With DFT (PBEsol), we obtain for Cu$_{4}$LaPt (space group P$\bar{6}$m2) a unit cell volume of 94.83 Å³ and a number of atoms in the cell of 6. With SOGGA, we obtain for MgHfIr2 (space group Fm-3m) a unit cell volume (Z = 4) of 249.9 Å³ and a volume per atom of 15.62 Å³.